Computed values

orthorhombic Ag8Ba(010) slab (Cmcm); DFT-r2SCAN; workfunction 3.43 eV
hexagonal Al2AuAgO4 (P-6m2); HSE06+SOC; intrinsic σ/τ along the a axis at 900 K 0.0027 ×10¹⁸ per Ω m s; undoped electrical conductivity over relaxation time along the c axis at 900 K 0.0032 ×10¹⁸ per Ω m s
hexagonal Rh3Mn2La (P6/mmm); DFT-r2SCAN; magnetic moment per atom 0.00 Bohr magnetons per atom
monoclinic CeRb2Se3 (C2/m); r²SCAN+rVV10; density-of-states mass of conduction electrons 33 m₀; N_C (300 K) 4.7e+21 cm⁻³; energy difference between the first and second conduction bands 0.00 eV; hole effective mass 3.2 m₀; hole DOS mass m_dh 3.0 m₀; N_v at 300 K 1.3e+20 cm⁻³